With r2SCAN, we obtain for intermetallic BaAg₄Al₄ (I422) a cell volume V of 390.1 Å³ and a number of formula units Z of 2.
With r2SCAN+rVV10, we obtain for NaMnSi2O6 (C2/c) a cell volume V of 420.2 Å³ and a number of formula units Z of 4.
Calculations on P₄O₆ (Cmcm) with r2SCAN yield a cell volume V (Z = 4) of 719.2 Å³.
With PET-OMAD-S (machine-learned potential), we obtain for calcium gold phosphide (Ca₂AuP) (R3m) a cell volume V (hexagonal axes) of 309.6 Å³ and a number of formula units Z of 3.
Calculations on GaBP₂ (P4̄m2) with PET-OMAD-S (machine-learned potential) yield a cell volume V of 61.66 Å³ and a number of atoms in the cell of 4.
Calculations on ordered CdTe₀.₅S₀.₅ (P4̄m2) with r2SCAN yield a cell volume V of 120.3 Å³, a number of atoms in the cell of 4 and a volume per atom of 30.07 Å³.
With HSE06, we obtain for intermetallic Ti₄Mn (I4/m) a cell volume V (Z = 2) of 155.9 Å³.
With PET-OMat-S (machine-learned potential), we obtain for iron palladium boride (FePdB₂) (Imma) a cell volume V of 147.7 Å³, a number of atoms in the cell of 16 and a volume per atom of 9.233 Å³.
With PBE, we obtain for NaVOH3 (P-1) (remark: not the ground state) a cell volume V of 132.1 Å³ and a number of formula units Z of 2.
Calculations on Ruddlesden-Popper Ba₂ZrO₄ with rVV10 yield a cell volume V (Z = 2) of 243.1 Å³.
With HSE06, we obtain for silver sodium indium telluride (AgNaIn₂Te₄) (I4̄2m) a cell volume V (16 atoms) of 577.0 Å³.
Calculations on intermetallic SrZnGa (Imm2) with r2SCAN+D3(BJ)+SOC yield a cell volume V (Z = 4) of 275.4 Å³.